Simulation summary

When NiCu$_{2}$ (space group P-3m1, No. 164) is calculated with PBEsol+DMFT, the electronic heat capacity coefficient is 7.593 mJ/(mol K²).
When Ni11Ge2Te4 (space group P4mm) is calculated with r2SCAN+rVV10, the E$_{hull}$ is 22 meV per atom, the cohesion energy is 4.46 eV per atom, the DOS(E$_{F}$) is 0.51 per eV per atom, the γ$_{band}$ is 20.4 mJ/(mol K²), the calculated density is 8.45 g/cm^3 and the formation energy E$_{f}$ calculated with spin–orbit coupling (SOC) is -0.213 eV per atom.
We ran DFT-r2SCAN on CoAl$_{6}$Si$_{2}$ (space group P-62m, No. 189) and found that its E$_{hull}$ is 73 meV per atom, its cohesion energy is 4.06 eV per atom, its DOS(E$_{F}$) is 0.18 per eV per atom, its γ$_{band}$ is 3.69 mJ/(mol K²) and its calculated density is 3.38 g/cm^3.
When AuHg$_{2}$InTe$_{4}$ (space group I-42m, No. 121) is calculated with DFT-PBEsol, the lowest zone-centre optic mode frequency (negative when imaginary) is 21.94 1/cm, the mean linear thermal expansivity at room temperature is 5.247 10⁻⁶/K, the mode-averaged Grüneisen parameter at room temperature is 0.598, the heat capacity C$_{p}$ at room temperature is 196.00 J/(mol K) and the third-law entropy at 298.15 K is 409.36 J/(mol K).
When La$_{2}$CuAu$_{3}$Al$_{4}$ (space group P-4m2, No. 115) is calculated with DFT-r2SCAN, the E$_{hull}$ is 3 meV per atom, the cohesion energy is 4.38 eV per atom, the DOS(E$_{F}$) is 0.56 per eV per atom, the γ$_{band}$ is 13.1 mJ/(mol K²), the calculated density is 8.49 g/cm^3 and the formation energy E$_{f}$ calculated with spin–orbit coupling (SOC) is -0.767 eV per atom.
We ran PBEsol+DMFT on Y$_{2}$FeAg (space group P4/mmm, No. 123) and found that its electronic heat capacity coefficient is 10.256 mJ/(mol K²).
When GdRuO$_{4}$(001) (space group P2$_{1}$/c, No. 14) (film thickness 10.8 Å) is calculated with PBEsol+DMFT (remark: not the ground state), the electronic heat capacity coefficient is 14.550 mJ/(mol K²).
We ran PBEsol+DMFT on HfCuIr$_{2}$Co$_{2}$Al$_{2}$ (space group P-4m2, No. 115) and found that its electronic heat capacity coefficient is 9.088 mJ/(mol K²).
When glassy Si$_{0.83}$Zr$_{0.12}$La$_{0.05}$O$_{x}$ is calculated with r2SCAN+rVV10 (remark: a learned potential made the glass), the phonon entropy S$_{ph}$ (T = 300 K) is 1.85 k_B per atom and the zero point energy E$_{ZP}$ is 97.9 meV per atom.
We ran PBEsol+DMFT on MoRh2Pt (space group Cmmm) and found that its electronic heat capacity coefficient is 15.624 mJ/(mol K²).
We ran PET-MAD, harmonic, at constant volume, on a structure that the potential relaxed and DFT didn't on Zn$_{2}$ZrTiTe$_{6}$ (space group Pm, No. 6) and found that its MLIP harmonic C$_{V}$(298 K) is 241 J/(mol K).
We ran DFT-r2SCAN on Ti$_{4}$Co$_{9}$ (space group R-3m, No. 166) and found that its E$_{hull}$ is 80 meV per atom, its cohesion energy is 4.88 eV per atom, its DOS(E$_{F}$) is 1.18 per eV per atom, its γ$_{band}$ is 36.0 mJ/(mol K²) and its calculated density is 7.45 g/cm^3.